We ran optB86b-vdW on TaSTe [P-6m2] and found that its cell volume is 134.8 Å³ and its number of formula units Z is 2. When Ta5C6 [No. 65] is calculated with r²SCAN (remark: doubtful: the cells may differ in a second way, such as a distortion that only some of them made, so their differences needn't come from the stated change), the unit cell volume is 265.4 Å³ and the number of atoms in the cell is 22. We ran r2SCAN+rVV10 on TaZrSe4 [No. 10] and found that its unit-cell volume (Z = 1) is 141.9 Å³. When ScOs2 [P63/mmc] is calculated with revPBE, the unit cell volume is 203.3 Å³, the number of formula units Z is 4 and the volume per atom is 16.94 Å³. We ran PET-OMat-S (machine-learned potential) on AlMgB4 [No. 71] and found that its volume of the conventional unit cell is 107.2 Å³ and its number of atoms in the cell is 12. We ran GGA-PBE on lautite (CuAsS) [Pnma] and found that its unit cell volume is 238.8 Å³ and its number of atoms in the cell is 12. When AlGeSe [No. 166] is calculated with r2SCAN+rVV10, the cell volume V (hexagonal axes) is 435.8 Å³, the number of atoms in the cell is 18 and the volume per atom is 24.21 Å³. When perovskite barium tin oxide is calculated with r²SCAN, the volume of the unit cell (Z = 1) is 70.95 Å³. When PdK2Cl5 [No. 123] is calculated with HSEsol, the unit cell volume is 225.5 Å³, the number of atoms in the cell is 8 and the volume per atom is 28.19 Å³. We ran GGA-PBEsol on YInSc2N4 [No. 166] and found that its unit cell volume (hexagonal axes) is 294.2 Å³ and its number of atoms in the cell is 24. We ran GGA-PBEsol on InWO3 [Pm-3m] and found that its cell volume is 62.16 Å³, its number of atoms in the cell is 5 and its volume per atom is 12.43 Å³. When Zn9Ag2Sr3 [No. 71] is calculated with r²SCAN, the volume of the conventional unit cell is 565.6 Å³, the number of atoms in the cell is 28 and the volume per atom is 20.20 Å³. When Sn2ZnHgO6 [No. 146] is calculated with GGA-PBE, the cell volume (hexagonal axes, 30 atoms) is 388.4 Å³ and the volume per atom is 12.95 Å³. We ran r2SCAN+U+rVV10 on SnHfCo2O6 [No. 164] and found that its volume of the unit cell (10 atoms) is 117.1 Å³. We ran rVV10 on tantalum(IV) selenide (TaSe2) [No. 166] and found that its volume of the conventional unit cell (hexagonal axes, 18 atoms) is 413.4 Å³ and its volume per atom is 22.97 Å³. When As4O15P4 [No. 146] is calculated with r2SCAN+D4, the cell volume (hexagonal axes) is 1020 Å³ and the number of formula units Z is 3. When RuTlCsBr6 [No. 119] is calculated with r²SCAN, the unit cell volume is 579.3 Å³ and the number of formula units Z is 2. We ran MACE-MPA-0 (machine-learned potential) on Cd4SSe2Te [No. 25] and found that its conventional cell volume is 245.5 Å³ and its number of formula units Z is 1. When KSi3AsS5 [No. 1] is calculated with r²SCAN, the unit cell volume (10 atoms) is 233.7 Å³. We ran r2SCAN+rVV10 on Se3I2Br2 [No. 12] and found that its cell volume is 971.3 Å³ and its number of atoms in the cell is 28. We ran rev-vdW-DF2 on SnGeS2 [No. 26] and found that its unit cell volume is 183.5 Å³ and its number of formula units Z is 2. We ran r²SCAN on AuCuTaTi [No. 99] and found that its unit cell volume is 63.04 Å³ and its number of atoms in the cell is 4. When Ru2Mo3Nb4 [No. 164] is calculated with GGA-PBEsol, the unit-cell volume is 142.1 Å³, the number of atoms in the cell is 9 and the volume per atom is 15.78 Å³. We ran r2SCAN+rVV10 on SnNpKCl6 [No. 163] and found that its conventional cell volume is 581.9 Å³ and its number of atoms in the cell is 18.